Lu2Cu2O5 (Pna21), (100) surface, ending in half a plane of O over Cu, Lu, half a plane of O, O, 2 O, Lu, Cu, Cu, Lu, 2 O, O, 2 O, Lu, Cu, Cu, Lu, 2 O, O, 2 O, Lu, Cu, Cu, Lu, 2 O and O, from the bulk band edges
functional: HSE06 hybrid DFT
surface electron affinity (EA): 3.1 eV

strontium orthoplumbate(101) surface (Pbam), top layer O, then O, from the bulk band edges
functional: r2SCAN meta-GGA
surface electron affinity (EA): 2.9 eV

Ag2BaMgO8V2(10-10) surface (P-3), top layer O (out of AgVO2), then AgVO (out of AgVO2) and O, from the bulk band edges
functional: r2SCAN meta-GGA
surface electron affinity (EA): 3.8 eV

rhombohedral ferric fluoride(11-20) surface, top layer 2 F, then F, from the bulk band edges
functional: HSE06 hybrid DFT
surface electron affinity (EA): 6.7 eV

layered perovskite LaNaO4Ti(001) surface, top layer Na, then O, from the bulk band edges
functional: r2SCAN meta-GGA
surface electron affinity (EA): 2.1 eV

ordered BeSn0.5Si0.5P2(110) surface (I-4), top layer P, then BeSi, from the bulk band edges
functional: r2SCAN meta-GGA
surface electron affinity (EA): 4.5 eV

NaTb(SO4)2·H2O(11-20) surface (P3_121), top layer 2 O (out of 3 O), then O2H2 and NaS2O4, from the bulk band edges
functional: r2SCAN meta-GGA
remark: 4f levels left out
surface electron affinity (EA): 1.3 eV

ordered Mg0.5Cd0.5SiP2(001) surface (I-4), top layer half a layer of P, then MgSi, from the bulk band edges
functional: r2SCAN meta-GGA
surface electron affinity (EA): 4.2 eV

KCu2(SO4)2(OH)2 (C2/m), (20-1) surface, ending in O over SO and H, from the bulk band edges
functional: r2SCAN meta-GGA
surface electron affinity (EA): 7.6 eV

GdGeKS4(10-4) surface (P2_1), top layer K (out of K2Gd2), then S, half a layer of K2Gd2, Ge, 3 S, S, 3 S, Ge, KGd2 (out of K2Gd2) and Ge, from the bulk band edges
functional: r2SCAN+rVV10
surface electron affinity (EA): 1.5 eV

La6MoO12(0001) surface (R-3), top layer 3 O, then 3 O and 3 La, from the bulk band edges
functional: HSE06 hybrid DFT
surface electron affinity (EA): 2.6 eV

AsSe2 (C2/m), (31-2) surface, ending in Se over Se and Se, from the bulk band edges
functional: HSE06 hybrid DFT
surface electron affinity (EA): 4.0 eV